Computed values

With DFT (r2SCAN), we obtain for Ga1 I5 Na4 (C2/m, No. 12) a unit cell volume (20 atoms) of 686.6 Å³ and a volume per atom of 34.33 Å³.
With MACE-MPA-0 (machine-learned potential), we obtain for Al1 Co2 In1 Sb2 Zr12 (P-6, No. 174) a unit cell volume (18 atoms) of 377.6 Å³ and a volume per atom of 20.98 Å³.
With DFT (r2SCAN), we obtain for face-centered cubic Ag a unit cell volume (4 atoms) of 69.09 Å³.
Calculations on Bi2 Ga4 O9 (Pbam, No. 55) with DFT-PBE yield a unit cell volume (Z = 2) of 409.2 Å³ and a volume per atom of 13.64 Å³.
With DFT-PBEsol, we obtain for L12 Mg3In (Pm-3m) a unit cell volume of 88.29 Å³ and a number of formula units Z of 1.
With DFT-PBEsol, we obtain for Nb7Fe6 (R-3m) a unit cell volume (hexagonal axes) of 548.9 Å³, a number of formula units Z of 3 and a volume per atom of 14.07 Å³.
Calculations on B1 Ba1 Bi1 S4 (C2/m, No. 12) with DFT (r2SCAN) yield a unit cell volume (Z = 4) of 715.7 Å³ and a volume per atom of 25.56 Å³.
Calculations on Ge1 P2 Sn1 (I-42d, No. 122) with DFT-PBE yield a unit cell volume of 382.5 Å³, a number of formula units Z of 4 and a volume per atom of 23.90 Å³.
Calculations on Br1 O4 Y3 (Cmcm, No. 63) with DFT (r2SCAN) yield a unit cell volume (32 atoms) of 553.3 Å³.
Calculations on epsilon-Lu2S3 with DFT-PBEsol yield a unit cell volume (hexagonal axes, 30 atoms) of 693.7 Å³.
With DFT-PBEsol, we obtain for Cs2NaFeCl6 double perovskite (Fm-3m) a unit cell volume of 1080 Å³ and a number of formula units Z of 4.
Calculations on Cr2 S6 Tl2 U1 (C2/m, No. 12) with DFT (r2SCAN) yield a unit cell volume (Z = 2) of 529.5 Å³ and a volume per atom of 24.07 Å³.
With DFT (LDA), we obtain for Ag2 Pb1 S2 Se2 Ti1 (C2, No. 5) a unit cell volume of 359.3 Å³ and a number of formula units Z of 2.
With DFT-PBEsol, we obtain for H3 Ir1 Mg2 (I-42m, No. 121) a unit cell volume (Z = 4) of 264.2 Å³.
Calculations on Pt1 Si1 (P63/mmc, No. 194) with DFT-PBEsol yield a unit cell volume (4 atoms) of 62.71 Å³.
Calculations on Be1 Ge2 Nb2 (P4/mbm, No. 127) with DFT (r2SCAN) yield a unit cell volume of 155.5 Å³, a number of formula units Z of 2 and a volume per atom of 15.55 Å³.